Formula & Symmetry & Functional & Result \\
\hline
Ba2Cu4Te4O11Cl4 & #2 & r²SCAN+U & E above hull 0.0 meV/atom; crystal density 5.05 g cm⁻³; formation energy per atom including spin-orbit coupling -1.494 eV/atom \\
C7H7Cl2N & #14 & r²SCAN+rVV10 & E above hull 250 meV/atom; cohesive energy 4.69 eV/atom; crystal density 1.62 g cm⁻³ \\